First-principles data

Task: estimate the r²SCAN result for AgLaMgTe3 in P21/m, no. 11.
Answer: r2SCAN gap without the coupling 0.87 eV

Task: estimate the r²SCAN result for Cu5Ag in P4/mmm (remark: metallic, and in good metals electrons carry most of the heat).
Answer: electronic thermal conductivity by Wiedemann Franz at 300 K 330 W/(m K), bulk over shear modulus 3.36, longitudinal sound speed 4.68 km/s, transverse sound speed 2.16 km/s, mean sound speed 2.43 km/s, Debye temperature 313 K and minimum lattice thermal conductivity 0.93 W/(m K)

Q: What does r²SCAN give for La8Co4In in C2/m?
A: The nearest neighbours (La–Co) is 2.47 Å and the nearest neighbours (La–In) is 3.48 Å.

Task: estimate the r2SCAN+rVV10 with HSE06 band edges result for interstitial H in Ca3AsCl3 in Pm-3m (in the growth that favours it most) (remark: further charges may be stable).
Answer: formation energy with Fermi level at valence band top (charge +1) 0.54 eV and formation energy with Fermi level at valence band top (charge -1) 3.19 eV

Q: What does r2SCAN+rVV10 give for the (010) surface plane of GaRb3Sb2 in Ibam, no. 72?
A: The surface energy is 0.20 J/m².

Q: What does HSE06 give for ordered Pb2CdS1.5Se1.5 in C2/m, no. 12 (under uniaxial strain of +2.25% in the [010] direction, other dimensions fixed)?
A: The lowest optical phonon at the zone centre (negative if imaginary) is -50.88 cm⁻¹.

Task: estimate the HSE06 result for CuScSi in P63/mmc, no. 194.
Answer: bulk modulus 109 GPa

Q: What does r²SCAN give for Al3Ir2PtZr3 in P-62m, no. 189?
A: The bulk modulus is 174 GPa.